Within r²SCAN+rVV10, VSbF8 (P-1) is found to have a heat of formation of -2.81 eV per atom.
Within r²SCAN+rVV10, BrCl5Cs2Pb2 (No. 38) is found to have a heat of formation of -1.76 eV per atom.